Computed values

NaSc(SO4)2 (R3) was studied in DFT-HSE06, where its computed band gap equals 6.79 eV.

Within DFT-r2SCAN, antiperovskite Nd$_{3}$InC is found to have a shear elastic modulus of 50 GPa and an E-modulus of 120 GPa.

As3 La4 Te1 (Pm$\bar{3}$m) was studied in DFT-r2SCAN, where its magnetization M equals 0.00 μB per atom.

Within DFT-r2SCAN, In1 Na1 Tl1 (P6$_{3}$mc) is found to have a magnetization M of 0.00 μB per atom.